DFT results

Crystal & Space group & Method & Result \\
\hline
CuSnAs2 & Pmn21 & r²SCAN & perceptual lightness L* 67; a* 3; yellowness (b*) 1; colour coordinate C* (CIELAB) 3 \\
Al1 Au6 Cu2 & C2/m, no. 12 & r²SCAN & density of states at the Fermi level with spin-orbit coupling 0.28 per eV per atom \\